Q: What does r2SCAN with HSE06 band edges give for F_O in NASICON-type RbSn2(PO4)3 (at (0.03, 0.83, 0.1), Wyckoff 18f, defect E_form minimized over allowed chemical potentials)?
A: The formation energy with the Fermi level at midgap is 0.22 eV.

Task: estimate the r2SCAN+rVV10 with HSE06 band edges result for Pt_i in Pt2 S6 Sn1 (C2/m) (at the allowed chemical potentials that minimize its formation energy).
Answer: formation energy with the Fermi level at midgap 1.92 eV

Q: What does r2SCAN+rVV10 with HSE06 band edges give for Pb_Bi in Bi3 La1 Se6 (P2_1/m) (at (0.34, 0.25, 0.44), Wyckoff 2e, for the growth condition that minimizes the defect's E_f) (remark: further charges may be stable)?
A: The formation energy with the Fermi level at midgap is 0.22 eV.

Q: What does r2SCAN with HSE06 band edges give for V_F in cesium hexafluorohafnate (P-3m1) (at the allowed chemical potentials that minimize its formation energy)?
A: The formation energy with the Fermi level at midgap is -1.11 eV.

Q: What does r2SCAN with HSE06 band edges give for H_i in inverse spinel magnesium orthostannate (Imma) (at the allowed chemical potentials that minimize its formation energy) (remark: further charges may be stable)?
A: The formation energy with the Fermi level at midgap is 0.27 eV.

Task: estimate the r2SCAN with HSE06 band edges result for P_i in CuAu-ordered Ga2AsP (P-4m2) (at the allowed chemical potentials that minimize its formation energy).
Answer: formation energy with the Fermi level at midgap 3.42 eV

Task: estimate the r2SCAN+rVV10 with HSE06 band edges result for Te_i in Au3 Nb1 Te4 (P-43m) (at the allowed chemical potentials that minimize its formation energy).
Answer: formation energy with the Fermi level at midgap 2.22 eV

Q: What does r2SCAN with HSE06 band edges give for Mg_Cu in Cu2 Hg1 S1 Se3 Sn1 (Cm) (at the allowed chemical potentials that minimize its formation energy)?
A: The formation energy with the Fermi level at midgap is 0.25 eV.

Task: estimate the r2SCAN with HSE06 band edges result for V_Na in Ga2 Ge1 Na2 O6 (C2/m) (at the allowed chemical potentials that minimize its formation energy) (remark: further charges may be stable).
Answer: formation energy with the Fermi level at midgap 0.55 eV

Task: estimate the r2SCAN+rVV10 with HSE06 band edges result for N on O's site in SrSn2Cl6·5H2O (C2/c) (site 8f at 0.18 0.07 0.32, in equilibrium with the phases into which the crystal would decompose).
Answer: formation energy with the Fermi level at midgap 1.57 eV

Task: estimate the r2SCAN with HSE06 band edges result for F on O's site in Sr2MgGe2O7 (P-421m) (site 4e at 0.36 0.86 0.73, in the growth that favours it most).
Answer: formation energy with the Fermi level at midgap 0.46 eV

Task: estimate the r2SCAN with HSE06 band edges result for Sc on the Sm site in Sm₂CoScO₆ (P2₁/c, no. 14) (at the chemical potential limit most favorable to the defect).
Answer: formation energy with the Fermi level at midgap 0.96 eV

Task: estimate the r2SCAN+rVV10 with HSE06 band edges result for H_i in Al2 Se4 Sr1 (Cccm) (at the allowed chemical potentials that minimize its formation energy).
Answer: formation energy with the Fermi level at midgap 2.38 eV

Task: estimate the r2SCAN with HSE06 band edges result for K on Ba's site in BaPt2S3 (P41212) (in the growth that favours it most).
Answer: formation energy with the Fermi level at midgap -0.04 eV

Task: estimate the r2SCAN with HSE06 band edges result for Cl_O in bismuth silicon oxide (I23) (Wyckoff position 8c at (0.2, 0.2, 0.2), growth conditions giving the defect its lowest formation energy) (remark: further charges may be stable).
Answer: formation energy with the Fermi level at midgap 1.13 eV

Task: estimate the r2SCAN with HSE06 band edges result for Nd_Hg in Ag1 Al1 Hg2 S4 (I-42m) (at the allowed chemical potentials that minimize its formation energy).
Answer: formation energy with the Fermi level at midgap 0.61 eV

Task: estimate the r2SCAN with HSE06 band edges result for F_O in O2 S1 Se1 Sr2 Zn2 (P3m1) (1c site (2/3, 1/3, 0.94), most favorable growth conditions for the defect) (remark: further charges may be stable).
Answer: formation energy with the Fermi level at midgap 0.34 eV

Q: What does r2SCAN with HSE06 band edges give for V_S in Cu2 Hg1 S2 Si1 Te2 (C2) (at the allowed chemical potentials that minimize its formation energy) (remark: further charges may be stable)?
A: The formation energy with the Fermi level at midgap is 0.95 eV.

Task: estimate the r2SCAN with HSE06 band edges result for V_Se in Ag1 Cu2 P1 Se4 (I-42m) (at the allowed chemical potentials that minimize its formation energy) (remark: further charges may be stable).
Answer: formation energy with the Fermi level at midgap 1.24 eV

Q: What does r2SCAN with HSE06 band edges give for Sb_Te in monoclinic Bi2Te2O5(TeO3)2 (at (0.18, 0.64, 0.07), Wyckoff 4e, for the growth condition that minimizes the defect's E_f)?
A: The formation energy with the Fermi level at midgap is 0.82 eV.

Q: What does r2SCAN with HSE06 band edges give for Li_i in palladium sulfate (C2/c) (at the allowed chemical potentials that minimize its formation energy) (remark: further charges may be stable)?
A: The formation energy with the Fermi level at midgap is 1.22 eV.

Task: estimate the r2SCAN with HSE06 band edges result for Al_Mg in Ga2 Ge1 Mg1 N4 (I-42m) (at the allowed chemical potentials that minimize its formation energy).
Answer: formation energy with the Fermi level at midgap 0.05 eV

Q: What does r2SCAN with HSE06 band edges give for Tm_Li in lithium aluminum nitride (Ia-3) (at the allowed chemical potentials that minimize its formation energy) (remark: further charges may be stable)?
A: The formation energy with the Fermi level at midgap is 2.73 eV.

Task: estimate the r2SCAN with HSE06 band edges result for F_O in huntite-type YAB (at (0.15, 0, 0.5), Wyckoff 9e, for the growth condition that minimizes the defect's E_f) (remark: further charges may be stable).
Answer: formation energy with the Fermi level at midgap 0.90 eV